## KLi2SbI6 in R-3
r2SCAN+rVV10 results
EFG asymmetry parameter η at the Sb site: 0.00
absolute value of eQV_zz/h at the antimony nucleus: 5.45 MHz
highest Sb NQR frequency: 1.63 MHz
V_zz at the I nucleus: 34.1 ×10²¹ V/m²
EFG asymmetry parameter η at the I site: 0.11
absolute value of eQV_zz/h at the iodine nucleus: 568 MHz

## trigonal SrAl2Sn2 in #164
r2SCAN results
EFG asymmetry parameter η at the Sn site: 0.00

## rhombohedral LiSrTeBr in #166
r2SCAN+rVV10 results
EFG asymmetry parameter η at the Te site: 0.00
V_zz at the Br nucleus: -2.95 ×10²¹ V/m²
EFG asymmetry parameter η at the Br site: 0.00
absolute value of eQV_zz/h at the bromine nucleus: 22.0 MHz
highest Br NQR frequency: 11.0 MHz

## tetragonal HfPd6Pt in #123
r2SCAN results
EFG asymmetry parameter η at the Hf site: 0.00

## Nb4GeB2P in P-6m2
r2SCAN results
EFG asymmetry parameter η at the P site: 0.00

## tetragonal MoPt2 in #139
r2SCAN results
EFG asymmetry parameter η at the Mo site: 0.00

## tetragonal Hg2GePo4 in #82
r2SCAN+rVV10 results
EFG asymmetry parameter η at the Ge site: 0.00
V_zz at the Po nucleus: 73.6 ×10²¹ V/m²
EFG asymmetry parameter η at the Po site: 0.35

## monoclinic Pt3AuB in #12
r2SCAN results
EFG asymmetry parameter η at the B site: 0.28

## HfAuZn2 in P4/mmm
r2SCAN results
EFG asymmetry parameter η at the Hf site: 0.00
V_zz at the Zn nucleus: 4.09 ×10²¹ V/m²
EFG asymmetry parameter η at the Zn site: 0.01

## Eu2Ir3Ga9 in Cmcm
r2SCAN results
EFG asymmetry parameter η at the Eu site: 0.21

## cubic double perovskite Sr2MnWO6 in #225
r2SCAN+U results
EFG asymmetry parameter η at the W site: 0.00
V_zz at the O nucleus: 1.13 ×10²¹ V/m²
EFG asymmetry parameter η at the O site: 0.00
absolute value of eQV_zz/h at the oxygen nucleus: 0.702 MHz
highest O NQR frequency: 0.211 MHz

## cubic Cu3HfTe4 in #215
r2SCAN+rVV10 results
EFG asymmetry parameter η at the Te site: 0.00

## orthorhombic HfZrPt in #69
r2SCAN results
EFG asymmetry parameter η at the Hf site: 0.91
V_zz at the Zr nucleus: 10.8 ×10²¹ V/m²
EFG asymmetry parameter η at the Zr site: 0.57

## Na3AcO3 in Pm-3m
r2SCAN results
EFG asymmetry parameter η at the O site: 0.00
absolute value of eQV_zz/h at the oxygen nucleus: 3.76 MHz
highest O NQR frequency: 1.13 MHz

## tetragonal Mn2FeAuN in #123
r2SCAN results
EFG asymmetry parameter η at the Fe site: 0.00

## HfNiPt in P4/nmm
r2SCAN results
EFG asymmetry parameter η at the Hf site: 0.00
V_zz at the Ni nucleus: -1.08 ×10²¹ V/m²
EFG asymmetry parameter η at the Ni site: 0.00